{"compound": "monoclinic O6 Sc1 Sr2 U1", "space_group": "P2_1/c", "method": "r²SCAN+U shifted to the HSE06 gap", "onset of direct absorption at 1 per μm [eV]": 5.54, "calculated onset above band gap [eV]": 1.64, "onset of direct absorption at 10 per μm [eV]": 5.68, "direct absorption at 589 nm [per μm]": 0.00, "efficiency of an ideal solar cell 0.5 μm thick by direct absorption [%]": 0.0}
{"compound": "tetragonal Fr1 La1 Nb2 O7", "space_group": "P4/mmm", "method": "r²SCAN shifted to the HSE06 gap", "onset of direct absorption at 1 per μm [eV]": 4.27, "calculated onset above band gap [eV]": 1.21, "onset of direct absorption at 10 per μm [eV]": 5.05, "direct absorption at 589 nm [per μm]": 0.00, "efficiency of an ideal solar cell 0.5 μm thick by direct absorption [%]": 0.2}
{"compound": "tetragonal K1 Na2 P1 S4", "space_group": "I-42m", "method": "r²SCAN+rVV10 shifted to the HSE06 gap", "onset of direct absorption at 1 per μm [eV]": 4.55, "calculated onset above band gap [eV]": 0.85, "onset of direct absorption at 10 per μm [eV]": 5.39, "direct absorption at 589 nm [per μm]": 0.00, "efficiency of an ideal solar cell 0.5 μm thick by direct absorption [%]": 0.0}
{"compound": "Rb2InBr3", "space_group": "C2/c", "method": "r²SCAN+rVV10 shifted to the HSE06 gap", "onset of direct absorption at 1 per μm [eV]": 3.79, "calculated onset above band gap [eV]": 0.10, "onset of direct absorption at 10 per μm [eV]": 3.89, "direct absorption at 589 nm [per μm]": 0.00, "efficiency of an ideal solar cell 0.5 μm thick by direct absorption [%]": 0.3}
{"compound": "orthorhombic Mg2 O1 Se1", "space_group": "Pmmn", "method": "r²SCAN shifted to the HSE06 gap", "onset of direct absorption at 1 per μm [eV]": 3.78, "calculated onset above band gap [eV]": 0.21, "onset of direct absorption at 10 per μm [eV]": 4.92, "direct absorption at 589 nm [per μm]": 0.00, "efficiency of an ideal solar cell 0.5 μm thick by direct absorption [%]": 0.4}
{"compound": "monoclinic Cl4 K2 Rb1 Tl1", "space_group": "P2/m", "method": "r²SCAN+rVV10 shifted to the HSE06 gap", "onset of direct absorption at 1 per μm [eV]": 5.21, "calculated onset above band gap [eV]": 0.09, "onset of direct absorption at 10 per μm [eV]": 5.49, "direct absorption at 589 nm [per μm]": 0.00, "efficiency of an ideal solar cell 0.5 μm thick by direct absorption [%]": 0.0}
{"compound": "monoclinic Cl1 Co2 H3 O3", "space_group": "C2/m", "method": "r²SCAN+U shifted to the HSE06 gap", "onset of direct absorption at 1 per μm [eV]": 4.62, "calculated onset above band gap [eV]": 0.31, "onset of direct absorption at 10 per μm [eV]": 6.43, "direct absorption at 589 nm [per μm]": 0.00, "efficiency of an ideal solar cell 0.5 μm thick by direct absorption [%]": 0.0}
{"compound": "BiNbO4", "space_group": "Pnna", "method": "r²SCAN shifted to the HSE06 gap", "onset of direct absorption at 1 per μm [eV]": 4.57, "calculated onset above band gap [eV]": 0.22, "onset of direct absorption at 10 per μm [eV]": 4.82, "direct absorption at 589 nm [per μm]": 0.00, "efficiency of an ideal solar cell 0.5 μm thick by direct absorption [%]": 0.0}